Formula & Symmetry & Functional & Remark & Result & observed \\
\hline
YAgKCl5 & C2/c, No. 15 & r²SCAN+rVV10 & - & hull distance 57 meV/atom; E_coh per atom 3.95 eV atom⁻¹; mass density 3.01 g/cm^3 & - \\
AcPdTaO6 & P-31c & r²SCAN & - & hull distance 25 meV/atom; E_coh per atom 6.10 eV atom⁻¹; mass density 7.82 g/cm^3; ΔH_f (incl. SOC) -2.479 eV atom⁻¹ & - \\
ordered Cd0.5Zn0.5S & P3m1, No. 156 & r²SCAN & - & hull distance 36 meV/atom; E_coh per atom 2.97 eV atom⁻¹; mass density 4.49 g/cm^3 & - \\
Eu3O4Br & Cmcm & r²SCAN & - & hull distance 8 meV/atom; E_coh per atom 5.37 eV atom⁻¹; mass density 6.79 g/cm^3 & Eu3O4Br (orthorhombic): density 6.8 g/cm³ \\
Pr3Si2S8I & C2/c & r²SCAN & 4f levels left out & hull distance 0.0 meV/atom; mass density 4.17 g/cm^3; ΔH_f (incl. SOC) -1.689 eV atom⁻¹ & density 4.326 g/cm³ (monoclinic, single crystal, calculated from X-ray cell) \\
PuScCa2N4 & P2/m, No. 10 & r²SCAN & - & hull distance 12 meV/atom; E_coh per atom 5.35 eV atom⁻¹; mass density 6.39 g/cm^3; ΔH_f (incl. SOC) -1.569 eV atom⁻¹ & - \\
ordered Ba0.5Sr0.5S & R-3m, No. 166 & r²SCAN+rVV10 & - & hull distance 13 meV/atom; E_coh per atom 5.04 eV atom⁻¹; mass density 4.02 g/cm^3 & - \\
ZnRa3Ge2O8 & P-3m1, No. 164 & r²SCAN & - & hull distance 53 meV/atom; E_coh per atom 4.97 eV atom⁻¹; mass density 7.60 g/cm^3; ΔH_f (incl. SOC) -2.369 eV atom⁻¹ & - \\
CuHF3 & P2_1/c, No. 14 & r²SCAN & - & hull distance 25 meV/atom; E_coh per atom 3.51 eV atom⁻¹; mass density 3.89 g/cm^3 & - \\
TiInNa2S4 & P2/m, No. 10 & r²SCAN & - & hull distance 31 meV/atom; E_coh per atom 3.95 eV atom⁻¹; mass density 3.50 g/cm^3 & - \\
PaCdCl6 & R-3, No. 148 & r²SCAN+rVV10 & - & hull distance 35 meV/atom; E_coh per atom 3.94 eV atom⁻¹; mass density 4.25 g/cm^3; ΔH_f (incl. SOC) -1.934 eV atom⁻¹ & - \\
PtCs3O4 & I4/mmm, No. 139 & r²SCAN & - & hull distance 0.0 meV/atom; E_coh per atom 3.60 eV atom⁻¹; mass density 5.93 g/cm^3; ΔH_f (incl. SOC) -1.218 eV atom⁻¹ & - \\